Computed values

crystal  space group  case  theory  V_0 (RPBE) [Å³ per atom]  ΔE_f (RPBE) [eV atom⁻¹]
tetragonal Be2TeSe  I-42d  compare: mixture  RPBE  20.47  -0.522